{"compound": "intermetallic Sc4FeIn", "space_group": "C2/c, no. 15", "method": "r²SCAN", "energy above the ground-state hull [meV atom⁻¹]": 100, "cohesive energy Ec [eV atom⁻¹]": 4.06, "Fermi-level density of states [per eV per atom]": 0.86, "Sommerfeld parameter γ from the bare DOS at EF [mJ/(mol K²)]": 12.18, "mass per unit volume [g/cm3]": 4.35}